## tetragonal Ti-Nb-Rh-Ir compound TiNbRhIr (I-4m2)
DFT (r2SCAN) results
unscreened free-carrier plasma energy ħω_p: 5.40 eV
smallest principal value of unscreened ħω_p: 5.12 eV
lowest bulk plasmon energy: 12.60 eV
solar energy absorption of an opaque layer: 39 %
luminous transmittance T_lum for a 10 nm thin film: 13 %
bandwidth of hyperbolic dispersion: 0.00 eV

## hexagonal Sr-Ir-Zn compound SrIr3Zn2 (P6/mmm)
DFT (r2SCAN) results
unscreened free-carrier plasma energy ħω_p: 3.91 eV
smallest principal value of unscreened ħω_p: 3.79 eV
lowest bulk plasmon energy: 13.77 eV
quasi-static Q_LSPR (−ε1/ε2) at 633 nm: 0.34
solar energy absorption of an opaque layer: 33 %
luminous transmittance T_lum for a 10 nm thin film: 19 %

## hexagonal V4GeC2As (P-6m2)
DFT (r2SCAN) results
unscreened free-carrier plasma energy ħω_p: 3.91 eV
smallest principal value of unscreened ħω_p: 3.49 eV
lowest bulk plasmon energy: 22.24 eV
quasi-static Q_LSPR (−ε1/ε2) at 633 nm: 0.09
solar energy absorption of an opaque layer: 43 %
luminous transmittance T_lum for a 10 nm thin film: 28 %

## trigonal lanthanum yttrium selenide LaY2Se3 (P-3m1)
r²SCAN+rVV10 results
unscreened free-carrier plasma energy ħω_p: 5.53 eV
smallest principal value of unscreened ħω_p: 5.43 eV
lowest bulk plasmon energy: 2.66 eV
energy width of the transparent range above the plasmon: 0.00 eV
quasi-static Q_LSPR (−ε1/ε2) at 633 nm: 1.4
solar energy absorption of an opaque layer: 34 %